With HSE06, we obtain for tetragonal BiNNiSr2 [P4/mmm] a theoretical E_gap of 0.0 eV.

With r2SCANh, we obtain for triclinic AsGa20O48Y11 [P1] a theoretical E_gap of 4.5 eV.

With HISS, we obtain for tetragonal AgAs2CoPd2 [P-4m2] (fixed RhCoPd2As2 cell) (remark: doubtful: the cell isn't fully relaxed) a theoretical E_gap of 0.0 eV.

With PBEsol+DMFT, we obtain for orthorhombic BaGe3Rh [Fmm2] a theoretical E_gap of 0.0 eV.

Calculations on tetragonal GaNb2PbSb2 [P-4m2] with HSE06 yield a theoretical E_gap of 0.0 eV.

With GW (G0W0@r2SCAN), we obtain for VS [Cmcm] a theoretical E_gap of 1.5 eV.

Calculations on orthorhombic AlAs3BIn [Pmn2_1] with r2SCAN yield a theoretical E_gap of 0.7 eV.

With HSE06, we obtain for KAgPuBr6 [P-31c] a theoretical E_gap of 1.4 eV.

With r2SCAN, we obtain for La3B2N4 [Immm] a theoretical E_gap of 0.0 eV.

Calculations on double perovskite Cs2AgSbBr6 [Fm-3m] with HSEsol yield a theoretical E_gap of 1.6 eV. Measurements on Cs2AgSbBr6 (Fm-3m) find a band gap of 1.64 eV (double perovskite, indirect).

Calculations on Cs2Mg(SeO4)2·6H2O [P21/c] with HSE06 yield a theoretical E_gap of 6.2 eV.

Calculations on monoclinic N3Sn3Y4Zr2 [C2/c] with r2SCAN yield a theoretical E_gap of 0.0 eV.

With HSE06, we obtain for tetragonal K2NpO4 [I4/mmm] a theoretical E_gap of 3.6 eV.

Calculations on tetragonal Cu4Ti3 [I4/mmm] (+1% [001] uniaxial strain) with HSE06 yield a theoretical E_gap of 0.0 eV.

With HSE06, we obtain for rhombohedral O12PuY6 [R-3] a theoretical E_gap of 2.8 eV.

With r2SCAN, we obtain for monoclinic La3P4Pd7 [C2/m] a theoretical E_gap of 0.0 eV.